Calculated properties

With PBEsol+DMFT, we obtain for Pd3TeSe5 (space group P3m1) (on the lattice of Pt3TeSe5) a Sommerfeld coefficient γ of 9.873 mJ/(mol K²).

Calculations on LaMgPd4Zn2 (space group R-3m, rhombohedral) with r²SCAN yield an energy above the convex hull of 63 meV/atom, an E_coh of 3.79 eV atom⁻¹, a total density of states (TDOS) at E_F of 0.47 per eV per atom, a Sommerfeld constant without mass enhancement of 8.88 mJ/(mol K²) and a volumetric mass density of 8.46 g/cc.

With r²SCAN, we obtain for NiInTiS3 (space group P21/m, monoclinic) an energy above the convex hull of 85 meV/atom, an E_coh of 4.38 eV atom⁻¹, a total density of states (TDOS) at E_F of 0.46 per eV per atom, a Sommerfeld constant without mass enhancement of 6.54 mJ/(mol K²) and a volumetric mass density of 4.51 g/cc.

With r²SCAN+U, we obtain for NdCu3Fe4O12 (space group Im-3) a molar heat capacity at constant volume at 50 K of 38 J/(mol K), a molar heat capacity at constant volume at 100 K of 134 J/(mol K), a molar heat capacity at constant volume at 200 K of 296 J/(mol K), a molar heat capacity at constant volume at 298 K of 380 J/(mol K), a molar heat capacity at constant volume at 600 K of 464 J/(mol K) and a molar heat capacity at constant volume at 1000 K of 486 J/(mol K).

With PBEsol+DMFT, we obtain for MgRh2Zn2 (space group P4/mbm, tetragonal) a Sommerfeld coefficient γ of 3.875 mJ/(mol K²).

Calculations on MnIn2SnO6 (space group R3) with r²SCAN+U yield a molar heat capacity at constant volume at 50 K of 29 J/(mol K), a molar heat capacity at constant volume at 100 K of 81 J/(mol K), a molar heat capacity at constant volume at 200 K of 158 J/(mol K), a molar heat capacity at constant volume at 298 K of 197 J/(mol K), a molar heat capacity at constant volume at 600 K of 234 J/(mol K) and a molar heat capacity at constant volume at 1000 K of 244 J/(mol K).

With r²SCAN, we obtain for Sc4Zr9Zn11 (space group Cmmm, orthorhombic) an energy above the convex hull of 82 meV/atom, an E_coh of 3.72 eV atom⁻¹, a total density of states (TDOS) at E_F of 0.57 per eV per atom, a Sommerfeld constant without mass enhancement of 32.2 mJ/(mol K²) and a volumetric mass density of 6.31 g/cc.

Calculations on NaBa3RhO6 (space group R-3c, rhombohedral) with r²SCAN yield an energy above the convex hull of 0.0 meV/atom, an E_coh of 4.90 eV atom⁻¹, a total density of states (TDOS) at E_F of 0.13 per eV per atom, a Sommerfeld constant without mass enhancement of 3.3 mJ/(mol K²) and a volumetric mass density of 6.00 g/cc.